r²SCAN+rVV10 predicts that K2Nd2PaSe6 (C2/m) has a hole band mass in a direction inclined at 2° to [100] of 36 m0.
DFT-HSE06 gives the (001) surface of orthorhombic O7 Pr3 Sb1 (Cmcm) (top layer Pr2O3, then 2 O, from the bulk band edges) (remark: 4f levels left out) an E_vac − E_CBM of 0.56 eV.
DFT-r2SCAN gives rhombohedral Ag1 F2 Na1 (R-3m) a formation energy of -2.03 eV per atom.
r²SCAN with spin–orbit coupling gives Pb2Y2O7 (Fd-3m) a valence-band ΔSO of 0.059 eV, a spin splitting of the valence band of 0.00 meV, a valence-band linear Rashba/Dresselhaus spin-splitting coefficient of 0.00 eV Å, a magnitude of the conduction-band spin splitting of 0.00 meV and a coefficient α of the linear-in-k spin splitting in the conduction band of 0.00 eV Å.
PBE0+SOC gives rhombohedral S2 Te5 Zn7 (R3m) a calculated band gap Eg of 1.63 eV.
DFT-r2SCAN predicts that tetragonal Cu1 Ga2 La1 Rh1 (P4/nmm) has an interband contribution to ε2 at 0.5 eV of 74, an interband contribution to ε2 at 0.75 eV of 51, an interband contribution to ε2 at 1 eV of 38, an interband contribution to ε2 at 1.25 eV of 27, an interband contribution to ε2 at 1.5 eV of 19 and an interband contribution to ε2 at 2 eV of 14.
r²SCAN and r²SCAN+rVV10 gives Cu3NbTe3Se (R3m) (remark: signs depend on the cell's orientation) a clamped-ion electro-optic coefficient r22 of -1.80 pm/V, a clamped-ion electro-optic coefficient r33 of 1.02 pm/V, a clamped-ion electro-optic coefficient r51 of -0.51 pm/V and a clamped-ion electro-optic coefficient r13 of -0.48 pm/V.
r²SCAN+rVV10 gives In2Se5 (C2/c) an indium 5s occupation number per atom of 1.0, an occupied In 5s band center relative to the valence band maximum of -5.86 eV, an indium 5p occupation number per atom of 1.5, a selenium 4p occupation number per atom of 4.3 and an occupied Se 4p band center relative to the valence band maximum of -2.61 eV.
DFT-r2SCAN predicts that orthorhombic N4 Pa2 Sr1 (Cmcm) has an average partial charge on strontium by Bader partitioning of 1.51 e, an average partial charge on protactinium by Bader partitioning of 2.53 e and an average partial charge on nitrogen by Bader partitioning of -1.64 e.
r²SCAN+rVV10 gives Zr3NbS8 (R-3m) a modulus of elasticity in shear of 21.2 GPa, an E of 53.2 GPa, a Poisson's ratio of 0.25, a theoretical density of 3.85 g/cm^3, a hydrostatic bulk modulus of 28.8 GPa and an AU of 9.6.
DFT-HSE06 predicts that triclinic BaGa2GeS6 (BGGS) (P1) has a formation energy of -1.06 eV per atom.
DFT-r2SCAN predicts that YAgGe (P-62m) has a plasma frequency of 1.28 eV, a Fermi velocity vF (rms) of 3.71 ×10⁵ m/s, a ρ·λ of 122 ×10⁻¹⁶ Ω m², a minimum plasma frequency of 0.83 eV, a maximum Drude plasma frequency of 1.89 eV and an electrical resistivity times electron mean free path (ρ·λ) for transport along the best axis of 61.0 ×10⁻¹⁶ Ω m².